triclinic Y$_2$Pt$_2$Sn$_3$ (P$\bar{1}$, #2); DFT-PBEsol; unit cell volume (7 atoms) 153.6 Å³
C19H20O (Cmc21); r2SCAN+rVV10; unit cell volume (Z = 4) 1426 Å³
NaAsTe2 (Cc); DFT-r2SCAN; unit cell volume 524.3 Å³; number of atoms in the cell 16
ScZrIn (Cmcm); HISS (remark: doubtful: a missing or small moment may come from starting with too little spin, or none); unit cell volume (12 atoms) 270.7 Å³
AuInSn2 (P-3m1); DFT-PBE; unit cell volume (Z = 1) 109.9 Å³
tetragonal AcIr$_4$B$_4$ (I4/m, #87); DFT-r2SCAN; unit cell volume 243.0 Å³; number of formula units Z 2; volume per atom 13.50 Å³
tetragonal Sc$_4$Mg$_3$Zn (P4/mmm, #123); DFT-PBEsol; unit cell volume 171.2 Å³; number of formula units Z 1; volume per atom 21.40 Å³
orthorhombic Cr$_2$Ru$_3$Rh$_3$Hg$_4$ (Pmmm, #47); DFT-PBEsol; unit cell volume 183.0 Å³; number of atoms in the cell 12; volume per atom 15.25 Å³
tetragonal RhPdAs (P4/nmm, #129); DFT-PBEsol; unit cell volume (6 atoms) 91.06 Å³; volume per atom 15.18 Å³
tetragonal Sr$_2$InBi$_5$ (I4/mmm, #139); vdW-DF2; unit cell volume (Z = 2) 589.6 Å³
Ca2Co3Ga9 (C2/c); DFT-r2SCAN; unit cell volume (Z = 4) 877.0 Å³
Magnéli phase V$_5$O$_9$; DFT-HSE06; unit cell volume 283.4 Å³; number of atoms in the cell 28; volume per atom 10.12 Å³
triclinic CuSn$_3$As$_5$ (P1, #1); r2SCAN+rVV10; unit cell volume (Z = 4) 925.6 Å³; volume per atom 25.71 Å³
orthorhombic V$_2$Co$_3$Ni (Cmmm, #65); DFT-r2SCAN; unit cell volume (Z = 2) 130.9 Å³; volume per atom 10.91 Å³
Ta3Ru4Ti (I4/mmm); DFT-r2SCAN; unit cell volume 246.3 Å³; number of formula units Z 2; volume per atom 15.39 Å³
monoclinic Te (C2, #5); SevenNet-l3i5 (machine-learned potential); unit cell volume (6 atoms) 212.5 Å³
Ni3S2 (R32); BEEF-vdW; unit cell volume (hexagonal axes) 206.8 Å³; number of formula units Z 3
triclinic SrCaYBiO$_6$ (P$\bar{1}$, #2); r2SCAN+rVV10; unit cell volume (Z = 2) 284.2 Å³; volume per atom 14.21 Å³
orthorhombic WNbS$_2$Se$_2$ (Amm2, #38); r2SCAN+D3(BJ); unit cell volume 239.2 Å³; number of atoms in the cell 12
hexagonal AgC$_6$ (P6/mmm, #191); DFT (LDA) (remark: doubtful: it relaxed to a cell whose proportions differ from the given one's by over 8%); unit cell volume 84.31 Å³; number of atoms in the cell 7
hexagonal ScPtAl (P6$_3$/mmc, #194); DFT-r2SCAN; unit cell volume (6 atoms) 102.7 Å³
cubic In$_3$Pb (Pm$\bar{3}$m, #221); PET-OMat-S (machine-learned potential); unit cell volume (Z = 1) 115.4 Å³
orthorhombic YCuO$_3$ (Pnma, #62); r2SCAN+U+rVV10; unit cell volume 223.2 Å³; number of atoms in the cell 20
orthorhombic ordered ScZn$_{0.5}$Cd$_{0.5}$Sn (Amm2, #38); DFT-r2SCAN; unit cell volume (12 atoms) 253.9 Å³; volume per atom 21.16 Å³
tetragonal RbU$_2$O$_5$F (P4/mmm, #123); r2SCAN+U; unit cell volume (9 atoms) 160.7 Å³; volume per atom 17.86 Å³
monoclinic CuAl$_6$ (C2/m, #12); DFT-PBEsol; unit cell volume 216.0 Å³; number of formula units Z 2
monoclinic MgZnO$_2$ (Cm, #8); PET-MAD-S 1.6 (machine-learned potential); unit cell volume 188.7 Å³; number of formula units Z 4
monoclinic Au$_2$GeMoO$_6$ (P2$_1$/m, #11); DFT-r2SCAN; unit cell volume (Z = 2) 281.6 Å³; volume per atom 14.08 Å³
Cd4ZnO5 (I4/m); r2SCAN+rVV10; unit cell volume (20 atoms) 245.0 Å³
BaAg2Sb2 (P4/nmm); r2SCAN+rVV10; unit cell volume 268.0 Å³; number of atoms in the cell 10
tetragonal Cs$_2$NiCl$_5$ (I4mm, #107); DFT-PBEsol; unit cell volume (Z = 2) 503.9 Å³
monoclinic Ca$_2$YC$_6$ (C2/m, #12); DFT-r2SCAN; unit cell volume (Z = 2) 274.5 Å³